DFT results

formula  symmetry  system  theory  remark  result
VAsO4  Pnna  -  r²SCAN  -  ΔEf -1.93 eV per atom
Al2S3  I41/amd  Al on S's site, site 16h at 0 0.02 0.41, in the growth that favours it most  r²SCAN with HSE06 band edges  further charges may be stable  formation energy at the VBM for charge state +3 -2.24 eV; formation energy at the VBM for charge state +2 -0.71 eV; formation energy at the VBM for charge state +1 0.78 eV; formation energy at the VBM for charge state -1 5.78 eV; formation energy at the VBM for charge state -2 8.83 eV; formation energy at the VBM for charge state -3 11.85 eV
CuGa2SeS3  P1, no. 1  -  r²SCAN  -  electronic DOS at the Fermi energy 0.49 per eV per atom
LaScSb (101) surface  I4/mmm, no. 139  terminated by a half layer of Sc over La  r²SCAN+rVV10  -  local magnetic moment of the topmost Sc atoms 0.56 μB; local magnetic moment of the topmost La atoms 0.20 μB
stannous fluoroborate (Sn(BF4)2)  C2/m, no. 12  -  r²SCAN+rVV10  -  Sn 5s orbital occupancy per atom 1.9; barycentre of the filled part of the Sn 5s band referenced to the valence band edge Ev -2.34 eV; Sn 5p orbital occupancy per atom 0.6; barycentre of the filled part of the Sn 5p band referenced to the valence band edge Ev -4.34 eV; B 2p orbital occupancy per atom 0.8; barycentre of the filled part of the B 2p band referenced to the valence band edge Ev -5.64 eV
P63/mmc NiSb(0001) on Fm-3m CeO2(111)  -  -  r²SCAN+rVV10 with HSE06 band edges  this method failed a lab check: a barrier's change between two metals on one substrate  n-SBH 0.71 eV; p-SBH 2.76 eV
Sr3Mg7Ga4  Immm, no. 71  -  r²SCAN  -  volumetric mass density 3.34 g/cm3; formation energy with respect to competing phases 25 meV atom⁻¹; E_coh 2.34 eV per atom; total density of states (TDOS) at EF 0.54 per eV per atom
cadmium polonide (CdPo)  F-43m, no. 216  -  HSE06+D3  -  calculated band gap 0.27 eV
Y2O2.938Se0.062  Ia-3, no. 206  substitutionally disordered alloy  r²SCAN  -  average yttrium–oxygen nearest-neighbour (NN) separation 2.29 Å; average yttrium–selenium nearest-neighbour (NN) separation 2.67 Å
Ba2Pt4ZnGe3  P-4m2  -  r²SCAN  -  volume-specific absorption cross-section σ_abs/V of a small sphere in H₂O (400–700 nm) 25 μm²/μm³; volume-specific absorption cross-section σ_abs/V of a small sphere in H₂O (700–1350 nm) 7.1 μm²/μm³
Ba3HfTi2O9  P-3m1  -  MGGAC  -  CBM effective mass 0.71 m₀
Tl5USe5  C2/m, no. 12  -  r²SCAN+rVV10  -  mean atomic volume 31.6 Å³/atom
Fe4Ti2O9  P-1, no. 2  -  r²SCAN+U  -  n-type DOS effective mass 13 m₀; NC (300 K) 1.2e+21 per cm³; ΔE to next CB (same spin) 0.00 eV; spin splitting between the conduction band edges 0.40 eV; hole mass 14 m₀; hole DOS mass mdh 7.5 m₀
MgAgAs-type ErAuSn  -  p-type transport  HSE  -  absolute Seebeck coefficient S(T = 600 K) at doping level N = 1e+18 cm⁻³ 13 μV/K; absolute Seebeck coefficient S(T = 600 K) at doping level N = 1e+19 cm⁻³ 108 μV/K; absolute Seebeck coefficient S(T = 600 K) at doping level N = 1e+20 cm⁻³ 180 μV/K; absolute Seebeck coefficient S(T = 600 K) at doping level N = 1e+21 cm⁻³ 54 μV/K
Y3ScGa4O12  Pm  on the lattice of Y3ScAl4O12  HSE  -  compression modulus 279 GPa
K2UBr5  Pnma, no. 62  -  r²SCAN+U  -  principal component of the electric field gradient at the potassium site 0.72 ×10²¹ V/m²; (Vxx − Vyy)/Vzz at the K site 0.87; absolute value of the nuclear quadrupole coupling constant of potassium 1.05 MHz; highest pure quadrupole resonance frequency of potassium 0.587 MHz
CoTi2Te4  C2/m  -  r²SCAN  -  Co-projected spin moment magnitude from a calculation with spin-orbit coupling 1.65 μB; Ti-projected spin moment magnitude from a calculation with spin-orbit coupling 0.67 μB; total ms (with SOC) 3.03 μB per formula unit
Rb2LiPbBr5  Cmc21, no. 36  -  r²SCAN+rVV10  -  ΔEf -1.63 eV per atom
Ni2ZrRuCl12  P2/c  -  r²SCAN+U+rVV10  -  compression modulus 20 GPa
Rb2TeBr2Cl4  I4/m, no. 87  -  r²SCAN+rVV10  -  principal component of the electric field gradient at the bromine site 34.6 ×10²¹ V/m²; (Vxx − Vyy)/Vzz at the Br site 0.00; absolute value of the nuclear quadrupole coupling constant of bromine 258 MHz; highest pure quadrupole resonance frequency of bromine 129 MHz; principal component of the electric field gradient at the chlorine site 15.9 ×10²¹ V/m²; (Vxx − Vyy)/Vzz at the Cl site 0.02
CaLaPdCu  Amm2, no. 38  -  OFR2  -  electronic density of states near the Fermi level (within about 0.2 eV) 0.695 states/eV per atom; mean carrier speed at the Fermi energy 3.766 10⁵ m/s
La2Pd2Ge  C2/c, no. 15  -  r²SCAN  -  worst-axis ρ0λ 131 ×10⁻¹⁶ Ω m²
CuHg2GaSe4  I-42m, no. 121  p-type transport  r²SCAN with spin–orbit coupling  The undoped crystal's own electrons and holes change the coefficient by 10 μV/K or more up to 10¹⁹ per cm³ at 300 K, up to 10²⁰ at 600 K and up to 10²⁰ at 900 K, and the second set's often at heavier doping and lower temperature too. Those values, of which some even have their sign reversed, hang on the gap, and on giving electrons and holes the same relaxation time. r2SCAN can close a real gap  absolute Seebeck coefficient S(T = 600 K) at doping level N = 1e+18 cm⁻³ -60 μV/K; absolute Seebeck coefficient S(T = 600 K) at doping level N = 1e+19 cm⁻³ -7 μV/K; absolute Seebeck coefficient S(T = 600 K) at doping level N = 1e+20 cm⁻³ 219 μV/K; absolute Seebeck coefficient S(T = 600 K) at doping level N = 1e+21 cm⁻³ 127 μV/K
Hf4C2SbAs  P-6m2, no. 187  -  r²SCAN  -  NN Hf–C separation 2.31 Å; NN Hf–As separation 2.72 Å; NN Hf–Sb separation 2.99 Å
BaCu2Ga2Al  Cmcm, no. 63  -  r²SCAN  -  ΔEf -0.37 eV per atom
HfNbO4  I41md  -  PBEsol+U  -  elastic constant C11 452 GPa; elastic constant C12 32.6 GPa; elastic constant C13 179 GPa; elastic constant C33 379 GPa; elastic constant C44 89.8 GPa; elastic constant C66 39.8 GPa
HfNbRu2  P4/mmm, no. 123  -  r²SCAN  -  worst-axis ρ0λ 10.1 ×10⁻¹⁶ Ω m²; spin polarization of the current 6 %
In2PdNi  P4/mmm, no. 123  -  DFT-LDA  -  minimum optical phonon frequency ω_min at the Γ point (imaginary modes negative) 46.41 cm-1
Mg3MoO6  R3, no. 146  -  HSE  -  calculated smallest direct band-gap energy Eg,dir 4.02 eV; calculated energy gap including spin-orbit interaction 3.83 eV
HfNiB4  Pbam, no. 55  -  r²SCAN  -  absolute value of the nuclear quadrupole coupling constant of nickel 11.9 MHz; highest pure quadrupole resonance frequency of nickel 6.10 MHz
Li2MgVO4  P2/m, no. 10  -  HSE  -  size of the largest magnetic moment inside any vanadium atomic sphere 0.77 μB
GeSi5  P-3m1, no. 164  ε_[0001] = +1%, uniaxial  GFN1-xTB (tight binding)  without LO-TO splitting  maximum zone-center phonon frequency (no LO-TO splitting) 442 cm-1